DFT results

crystal & space group & theory & remark & result \\
\hline
KBe4P3 & P4/mmm & r²SCAN & - & mean atomic volume 15.7 Å^3/atom \\
K2NbBr6 & I4/mmm & HSE & - & magnitude of the largest Nb magnetic moment within atomic spheres 0.69 Bohr magnetons \\
Bi2CoO6 & P42/mnm & r2SCAN+U & - & electronic density of states N(EF) with SO coupling 0.12 per eV per atom \\
Ba on ZnS(110) & - & r2SCAN with HSE06 band edges & this method failed a lab check: a barrier's change between two contacts on one III–V crystal; this method failed a lab check: a barrier's change between two nitrides or other such compounds on Si or Ge & n-type Schottky barrier height 1.10 eV; p-type Schottky barrier height 2.26 eV \\
In4N2PAs & P-42m & vdW-DF3-opt2 & - & calculated bandgap energy 0.00 eV \\
B3N3Cl6 & R3 & HSE & - & calculated bandgap energy 4.13 eV \\
C8H5CuN7O2 & P-1 & r2SCAN+rVV10 & - & magnetic moment 0.04 μB per atom \\
Ag2GeTeS2 & Imm2 & r2SCAN+rVV10 and r2SCAN & signs depend on the cell's orientation & e15 component of the piezoelectric stress tensor -0.09 C m⁻²; e24 component of the piezoelectric stress tensor 0.32 C m⁻²; e31 component of the piezoelectric stress tensor -0.20 C m⁻²; e32 component of the piezoelectric stress tensor 0.32 C m⁻²; e33 component of the piezoelectric stress tensor 0.14 C m⁻² \\